DFT results

Ni₂ThGe₂ (I4/mmm) was studied in DFT (r2SCAN), where its mean interband ε2 from 800 to 2500 nm equals 17. Within PBEsol + SOC, NiTa₄P (P4/mcc) is found to have a superconducting gap of 0.29 meV, a gap spread of 30 %, a London penetration depth of 87 nm, a coherence length of 110 nm, a Sommerfeld coefficient with phonon enhancement of 18 mJ/(K² mol of formula units) and a states of both spins at Fermi level of 0.81 per eV per atom.